compound	space group	functional	result
PtNi₃	Pmmm	MEAM (force field)	unit cell volume 47.83 Å³; number of atoms in the cell 4
La2NiAs	Cmcm	r2SCAN+rVV10	volume of the unit cell 435.4 Å³; number of formula units Z 4; volume per atom 27.21 Å³
NbV₂Pd₆	C2/m	DFT-r2SCAN	cell volume 272.3 Å³; number of atoms in the cell 18
RbLuZnSe3	Cmcm	r2SCAN+rVV10	volume of the conventional unit cell 655.4 Å³; number of atoms in the cell 24
TiZr₂S₆	C2/m	vdW-DF2	unit cell volume 426.7 Å³; number of atoms in the cell 18
CoNiPd4	C2/m	DFT-r2SCAN	conventional cell volume 166.7 Å³; number of formula units Z 2
ScAlO₃	R3̄c	MACE-MPA-0 (machine-learned potential)	unit cell volume (hexagonal axes, Z = 6) 289.4 Å³; volume per atom 9.648 Å³
Ge₄SeS₃	Pm	r2SCAN+rVV10	unit-cell volume 173.9 Å³; number of formula units Z 1
Co5AgCu	I4mm	DFT-PBEsol	unit-cell volume (Z = 2) 161.0 Å³
Mg₂HgSe₃	Cc	r2SCAN+rVV10	unit cell volume 646.6 Å³; number of formula units Z 4; volume per atom 26.94 Å³
CsTiF4	P4/nmm	r2SCAN+U	unit cell volume (24 atoms) 414.0 Å³
Lu₆Ga₂N	Fm3̄m	DFT-HSE06	volume of the unit cell (Z = 4) 804.7 Å³
SrTlB₂O₆	R3̄	MACE-MPA-0 (machine-learned potential)	unit cell volume (hexagonal axes) 407.2 Å³; number of atoms in the cell 30
AuCdGe8	Cmmm	DFT-PBEsol	volume of the unit cell 410.1 Å³; number of atoms in the cell 20
CuGaAl₂	Cmcm	DFT-r2SCAN	unit cell volume (16 atoms) 249.1 Å³
GaSiTe	C2/m	SCAN+rVV10	unit cell volume (12 atoms) 317.2 Å³
Pb₃CdTe₄	R3̄m	MACE-MPA-0 (machine-learned potential)	cell volume V (hexagonal axes, Z = 3) 806.2 Å³; volume per atom 33.59 Å³
2H-SnS₂	-	r2SCAN+D3(BJ)-ATM	cell volume (3 atoms) 69.72 Å³; volume per atom 23.24 Å³
Ag₂HgGeO₄	Fmm2	DFT-PBEsol	cell volume (32 atoms) 478.2 Å³; volume per atom 14.95 Å³
Hg₃STe₂	P1	DFT-PBEsol	volume of the conventional unit cell (12 atoms) 335.8 Å³; volume per atom 27.98 Å³
LiSb3O8	C2/m	DFT-r2SCAN	volume of the conventional unit cell (24 atoms) 314.4 Å³; volume per atom 13.10 Å³
Mo2RhAl	P4/mmm	DFT-PBEsol	unit cell volume 58.25 Å³; number of atoms in the cell 4
TcCuAl₂	P4/mmm	DFT-r2SCAN	conventional cell volume 53.08 Å³; number of atoms in the cell 4
TiCo₂B₄	Immm	DFT-PBEsol	unit-cell volume (Z = 2) 111.5 Å³; volume per atom 7.965 Å³